DFT results

crystal & space group & theory & result \\
\hline
Ta$_{2}$RhAu & No. 47 & DFT (r2SCAN) & reflectance (λ = 450 nm) 51 %; reflectance (λ = 550 nm) 59 %; reflectance (λ = 633 nm) 60 %; reflectance (λ = 650 nm) 61 % \\
CrTiVSe4 & Cm & DFT (r2SCAN) & single-crystal elastic constant C44 50.3 GPa; single-crystal elastic constant C55 43.7 GPa; single-crystal elastic constant C66 47.3 GPa; single-crystal elastic constant C15 -10.7 GPa; single-crystal elastic constant C25 3.3 GPa; single-crystal elastic constant C35 9.0 GPa \\
rhombohedral LiRhO$_{2}$(10$\bar{1}$4)/cubic GeTe(100) & - & r²SCAN+rVV10 & work per unit area to separate the interface into two free surfaces 1.38 J m-2; shortest distance across the interface 1.93 Å; interface dipole potential step ΔV -0.214 eV \\
YPSe$_{3}$S & No. 2 & r²SCAN+rVV10 & density-of-states mass m$_{d}$* for holes 2.8 m_0; 300 K effective density of valence-band states N$_{V}$ 1.2e+20 per cm³; energy separation between the two highest valence bands 0.05 eV \\